{"formula": "WMoSe₄", "sg": "Pmma", "xc": "r2SCAN+rVV10", "shear modulus [GPa]": 36, "elastic modulus (E) [GPa]": 88}
{"formula": "MgHgS₂", "sg": "R-3m", "case": "(11-20) surface, 7.9 Å thick", "xc": "PBEsol", "surface EA [eV]": 4.2}